First-principles data

indium gallium aluminum antimonide (In3GaAlSb5) in R3m; PET-OMAD-S (machine-learned potential); lowest q = 0 optical phonon frequency ν$_{opt}$ (minus sign if imaginary) 28.19 cm^-1
T-lanthanum cuprate in I4/mmm; r2SCAN+U; shear modulus μ 68 GPa; Young's modulus 180 GPa; vs experimental value: La2CuO4 (Cmce): shear modulus 62.92 GPa (ceramic, corrected to zero porosity), Young's modulus 152 GPa (ceramic, corrected to zero porosity)
Br$_4$Cs$_2$F$_2$Th in C2/m; r2SCAN+rVV10; F-site V$_{zz}$ -0.78 ×10²¹ V/m²; η$_Q$(F) 0.67
O$_8$Sr$_6$Zr in Fm$\bar{3}$m, oxygen-site vacancy, at (0.21, 0, 0) on a 24e lattice site; r2SCAN with HSE06 band edges (remark: further charges may be stable); emission linewidth at 300 K for hole capture by the +1 charge state 0.58 eV
LaCo3Ni2 in P6/mmm; DFT (r2SCAN); Fermi-level DOS projected onto La 5d orbitals (per eV per La atom) 0.35; Fermi-level DOS projected onto La 4f orbitals (per eV per La atom) 0.075; Fermi-level DOS projected onto Co 3d orbitals (per eV per Co atom) 1.03; Fermi-level DOS projected onto Ni 3d orbitals (per eV per Ni atom) 0.62
BiFeO$_6$Pb$_2$ in C2/m; hybrid DFT (HSE06); largest magnitude of the magnetisation integrated over one Fe-centred atomic sphere 3.98 Bohr magnetons
Cu$_2$S$_2$SiTe$_2$Zn in C2, (100) face, a half layer of Cu termination above Te; DFT (r2SCAN); specific surface energy 0.36 J/m^2
cubic niobium nitride (100) deposited on rubidium auride (110); r2SCAN+rVV10 (remark: this method failed a lab check: work of separation); work of interfacial separation 0.762 J/m^2
CsMnF$_4$·2H$_2$O in C2/c; r2SCAN+U; RMS atomic displacement (Cs, a axis, 298 K) 0.171 Å; b-axis RMS displacement of Cs at 298 K 0.153 Å; r.m.s. amplitude of thermal vibration of Cs along the c-axis at T = 298 K 0.182 Å; RMS atomic displacement (Mn, a axis, 298 K) 0.114 Å; b-axis RMS displacement of Mn at 298 K 0.140 Å; r.m.s. amplitude of thermal vibration of Mn along the c-axis at T = 298 K 0.129 Å
AuBi$_2$K$_2$Rb$_3$ in R$\bar{3}$m; r2SCAN+rVV10; per-atom electron population of the occupied Rb(4p) states 6.0; Rb 4p-band center vs. VBM (occupied states) -12.54 eV; per-atom electron population of the occupied K(3p) states 6.0; K 3p-band center vs. VBM (occupied states) -14.92 eV; per-atom electron population of the occupied Au(5d) states 9.8; Au 5d-band center vs. VBM (occupied states) -3.71 eV
bismuth tellurobromide in P3m1; r2SCAN shifted to the HSE06 gap with spin–orbit coupling; ordinary refractive index at 589 nm 3.76; refractive index along the c axis at 589 nm 3.58
KO$_{14}$P$_3$U$_2$ in Pbcn, (101) face; DFT (r2SCAN); specific surface energy 0.73 J/m^2
La$_5$N$_6$Y in C2/m, hole transport; r2SCAN with spin–orbit coupling (remark: The undoped crystal's own electrons and holes change the coefficient by 10 μV/K or more up to 10¹⁸ per cm³ at 300 K, up to 10²⁰ at 600 K and up to 10²⁰ at 900 K, and the second set's often at heavier doping and lower temperature too. Those values, of which some even have their sign reversed, hang on the gap, and on giving electrons and holes the same relaxation time. r2SCAN usually makes a gap too narrow. HSE06 gives these bands a gap of 0.74 eV); S at carrier concentration 1e+18 cm⁻³ and T = 600 K -134 μV K⁻¹; S at carrier concentration 1e+19 cm⁻³ and T = 600 K 36 μV K⁻¹; S at carrier concentration 1e+20 cm⁻³ and T = 600 K 293 μV K⁻¹; S at carrier concentration 1e+21 cm⁻³ and T = 600 K 149 μV K⁻¹
WSiC2 in P63mc; DFT-LDA (remark: doubtful: it includes the strain energy of another functional's geometry); formation energy per atom 0.33 eV per atom
In4N2PAs in I-4, +1.5% biaxial strain in the (001) plane; hybrid DFT (HSE06); mean atomic volume 20.6 Å³ per atom
CN$_2$O$_2$Tm$_2$ in P$\bar{3}$m1, mobile electrons; r2SCAN with spin–orbit coupling; maximum PF/τ at 300 K 3.7 ×10¹⁰ W/(m K² s); maximum PF/τ at 600 K 12 ×10¹⁰ W/(m K² s); maximum PF/τ at 900 K 24 ×10¹⁰ W/(m K² s)